r²SCAN predicts that La₃NiO₄ (P3m1) has a calculated band gap of 0.00 eV.
r2SCAN+rVV10 gives Cs2TiBr4Cl2 (C2/m) an electrons per atom (filled shells, Cs 5p) of 6.0, a band centre from the valence band top (filled shells, Cs 5p) of -6.55 eV, an electrons per atom (filled shells, Ti 3d) of 2.5, an electrons per atom (filled shells, Br 4p) of 5.5, a band centre from the valence band top (filled shells, Br 4p) of -1.38 eV and an electrons per atom (filled shells, Cl 3p) of 5.5.
r2SCAN+D3(BJ) gives TiPt₂Se₅Te (Cm) (at 6 gigapascals) a calculated band gap of 0.00 eV.
r2SCAN+rVV10 gives Ag₃TiTe₄ (P4̄3m) a states at the Fermi level per eV per atom of its element (Ag 4d) of 0.43, a states at the Fermi level per eV per atom of its element (Ti 3d) of 1.20, a states at the Fermi level per eV per atom of its element (Te 5s) of 0.003 and a states at the Fermi level per eV per atom of its element (Te 5p) of 1.34.